r2SCAN+rVV10 run on NiInZrTe3 in P2_1/m finished: colour CIELAB (L*) = 71, colour CIELAB (a*) = -1, colour CIELAB (b*) = -1, colour CIELAB (C*) = 1
G0W0+BSE run on Sn2HfSiO6 in R3, biaxial ε∥ = -3%, (0001) plane (remark: doubtful: the k-points may have missed a band edge, or a crossing of bands) finished: binding energy of the lowest direct exciton = 0.498 eV
r2SCAN+rVV10 run on Y3InTe in P2_1/m finished: mean Bader basin volume (Y) = 20.7 Å³, mean Bader basin volume (In) = 43.4 Å³, mean Bader basin volume (Te) = 41.7 Å³
DFT-r2SCAN run on Ca4ZrN4 in P-1, (01-1) face, terminated by Ca over N and Ca finished: outer atoms move out from slab middle (Ca) = -0.02 Å